Crystal & Space group & Case & experiment & Theory & Remark & Electronic specific heat coefficient C$_{el}$/T [mJ/(mol K²)] \\
\hline
tetragonal V$_4$RhAu$_3$ & I4/mmm & - & - & PBEsol+DMFT & - & 33.264 \\
orthorhombic Co$_3$Ga$_2$Ge & Cmmm & +3.6% shear strain between [100] and [001] & - & PBEsol+DMFT & - & 33.114 \\
orthorhombic TiAl$_2$ & Cmmm & - & - & PBEsol+DMFT & - & 3.117 \\
tetragonal vanadium phosphide (VP) & I4$_1$md & - & - & PBEsol+DMFT & - & 0.604 \\
DyRh2Si2 & I4/mmm & (100) surface, 4.0 Å film & - & PBEsol+DMFT & - & 9.760 \\
rhombohedral palladium silicide (Pd$_2$Si) & R$\bar{3}$m & - & Pd2Si (P-62m): Sommerfeld coefficient 1.659 mJ/(mol K²) (low-temperature specific heat) & PBEsol+DMFT & - & 1.518 \\
hexagonal LaNiGe & P$\bar{6}$m2 & - & - & PBEsol+DMFT & doubtful: the k-mesh, or the interpolation on it, may be too coarse & 6.537 \\
hexagonal ZrNi$_2$Zn$_3$ & P6/mmm & - & - & PBEsol+DMFT & - & 13.212 \\